DFT-r2SCAN predicts that Mn1 Pt2 Sc1 in P4/mmm, no. 123 has a unit cell volume of 63.66 Å³, a number of formula units Z of 1 and a volume per atom of 15.92 Å³.
DFT-r2SCAN gives AlInP2 in Pmn21 a unit cell volume of 183.2 Å³ and a number of atoms in the cell of 8.
DFT-HSE06 gives forsterite (Mg2SiO4) in Pnma a cell volume of 289.8 Å³ and a number of atoms in the cell of 28.
DFT-PBE predicts that Ir2 Pd1 Si1 in I4/mcm, no. 140 has a cell volume (16 atoms) of 227.0 Å³.
r2SCAN+rVV10 gives LiCdI3 in R3m a unit cell volume (hexagonal axes) of 513.1 Å³ and a number of formula units Z of 3.
DFT-PBEsol gives CaZrP2 in R-3m a unit cell volume (hexagonal axes, Z = 3) of 245.9 Å³.
DFT-r2SCAN gives N3 Sr3 Th1 in Pm-3m, no. 221 a cell volume (Z = 1) of 145.1 Å³ and a volume per atom of 20.73 Å³.
DFT-r2SCAN predicts that Ba1 Bi1 Cu1 F7 in Pna21, no. 33 has a cell volume (40 atoms) of 581.6 Å³ and a volume per atom of 14.54 Å³.
DFT-PBEsol predicts that Pb1 S1 Se2 Sn2 in P-3m1, no. 164 has a volume of the unit cell of 155.3 Å³ and a number of atoms in the cell of 6.
DFT-PBEsol gives Ag2 Au1 Sc1 in Fm-3m, no. 225 a unit cell volume of 279.9 Å³ and a number of atoms in the cell of 16.
r2SCAN+rVV10 predicts that RhTe2 in Pa-3 has a unit cell volume of 270.8 Å³ and a number of formula units Z of 4.
r2SCAN+rVV10 predicts that Ta4W4NiSe in P4/nmm has a unit-cell volume of 332.4 Å³, a number of atoms in the cell of 20 and a volume per atom of 16.62 Å³.
DFT-PBEsol gives As1 Ca1 Cs1 in P4/nmm, no. 129 a volume of the conventional unit cell of 214.9 Å³ and a number of atoms in the cell of 6.
DFT-PBEsol gives Cu1 S2 Sc1 in P3m1, no. 156 a unit-cell volume of 70.24 Å³, a number of atoms in the cell of 4 and a volume per atom of 17.56 Å³.
DFT-r2SCAN predicts that Au7PS6 in P213 has a volume of the conventional unit cell of 1348 Å³ and a number of formula units Z of 4.
HSE12 gives Tl2ZnSnSe4 in I-42m a volume of the conventional unit cell (16 atoms) of 445.8 Å³.